r²SCAN run on Y2MnPt7P3 (I-4m2) finished: cell volume (26 atoms) = 437.1 Å³, volume per atom = 16.81 Å³
r2SCAN+SOC run on Pd2Au2Zn (I4/mmm) finished: cell volume = 154.7 Å³, number of formula units Z = 2, volume per atom = 15.47 Å³
PBEsol run on rock salt strontium oxide finished: cell volume (Z = 4) = 135.3 Å³, volume per atom = 16.92 Å³
PBEsol run on Ti3Mg2 (R-3m) finished: cell volume (hexagonal axes) = 273.9 Å³, number of formula units Z = 3, volume per atom = 18.26 Å³
PET-OMat-S (machine-learned potential) run on Pd6TeSe5 (R32) finished: cell volume (hexagonal axes) = 695.2 Å³, number of atoms in the cell = 36
r²SCAN run on Cu2GeO5 (P1) finished: cell volume = 905.8 Å³, number of formula units Z = 9, volume per atom = 12.58 Å³
HSE06+D3 run on rock salt titanium nitride (Fm-3m) finished: cell volume (Z = 4) = 72.00 Å³, volume per atom = 9.000 Å³
r²SCAN run on Ca7LaCo8N8 (P-4m2) finished: cell volume (24 atoms) = 363.1 Å³
HSE06+D3 run on SbICl6 (P-421m) finished: cell volume (16 atoms) = 555.3 Å³, volume per atom = 34.71 Å³
PBE+D3(BJ) run on indium monotelluride (P63/mmc) finished: cell volume = 282.2 Å³, number of atoms in the cell = 8
PBEsol run on NpNi2 (R-3m) finished: cell volume (hexagonal axes, Z = 6) = 248.7 Å³, volume per atom = 13.82 Å³
r²SCAN run on NbPd4Au2 (P1) finished: cell volume = 222.5 Å³, number of atoms in the cell = 14
PBEsol run on HfNb3CN2 (Imm2) finished: cell volume (14 atoms) = 171.6 Å³, volume per atom = 12.26 Å³
r²SCAN run on Ba2SrPbTe4 (P2/m) finished: cell volume (Z = 1) = 320.9 Å³
PBEsol run on Li2CoMn3O8 (R3m) finished: cell volume (hexagonal axes, Z = 3) = 394.7 Å³
r2SCAN+rVV10 run on SbTe3 (P1) finished: cell volume (Z = 12) = 1634 Å³
LDA run on ZrTi2ZnIn2 (I4/mmm) finished: cell volume (24 atoms) = 425.1 Å³
SevenNet-0+D3(BJ) (machine-learned potential) run on SrZn2Cl6 (C2/m) finished: cell volume = 493.3 Å³, number of formula units Z = 2
HSE06 run on lithium tetrafluoroborate (I41/amd) finished: cell volume (Z = 4) = 244.6 Å³, volume per atom = 10.19 Å³
LDA run on HgPb4S3Se2 (I4/mmm) finished: cell volume (20 atoms) = 511.3 Å³
r2SCAN+rVV10 run on KZn4As3 (P4/mmm) finished: cell volume (Z = 1) = 170.3 Å³, volume per atom = 21.29 Å³
r2SCAN+rVV10 run on Pd3Ge4 (R-3m) finished: cell volume (hexagonal axes) = 361.2 Å³, number of formula units Z = 3, volume per atom = 17.20 Å³
PET-MAD-S 1.6 (machine-learned potential) run on KNaZrCl6 (I-4) finished: cell volume = 491.3 Å³, number of atoms in the cell = 18, volume per atom = 27.30 Å³
PBE run on copper scandium oxide (P-6m2) finished: cell volume (Z = 1) = 49.85 Å³
r2SCAN+rVV10 run on Ca2TmInSe5 (Cmc21) finished: cell volume = 915.1 Å³, number of formula units Z = 4, volume per atom = 25.42 Å³
optB86b-vdW run on B20 rhenium monosilicide finished: cell volume (Z = 4) = 109.7 Å³
r2SCAN+rVV10 run on imiterite (Ag2HgS2) finished: cell volume (10 atoms) = 202.5 Å³, volume per atom = 20.25 Å³
r²SCAN run on LaNiTeO6 (C2) finished: cell volume (Z = 2) = 236.5 Å³
PBE run on HfZrSi2O8 (Pm) finished: cell volume = 133.1 Å³, number of atoms in the cell = 12, volume per atom = 11.10 Å³
r²SCAN run on Hf5TiN5 (C2/m) finished: cell volume (Z = 2) = 269.5 Å³
MACE-MPA-0+D3(BJ) (machine-learned potential) run on copper indium sulfide (C2/m) finished: cell volume = 179.3 Å³, number of formula units Z = 2
SG4 run on PbTe2 (Pa-3) finished: cell volume = 439.8 Å³, number of formula units Z = 4